First-principles data

Q: What does HSE06, on the structure from r2SCAN give for O4 Sn1 Ti1 (space group Pbca, No. 61)?
A: The ion-clamped dielectric constant from the HSE06 hybrid functional is 4.67.

Task: estimate the HSE06, on the structure from r2SCAN+U result for Mn3 Ni2 O8 (space group C2/m, No. 12).
Answer: ion-clamped dielectric constant from the HSE06 hybrid functional 6.18

Task: estimate the HSE06, on the structure from r2SCAN+rVV10 result for Al1 Cu1 S1 Se1 (space group Cc, No. 9).
Answer: ion-clamped dielectric constant from the HSE06 hybrid functional 5.94